Computed values

* K₃SbS₂Se₂ [Fmm2, orthorhombic]: r2SCAN cell volume V 997.7 Å³, number of formula units Z 4
* Sr2SbNbO6 [Pmm2]: TPSS cell volume V 164.3 Å³, number of formula units Z 1, volume per atom 16.43 Å³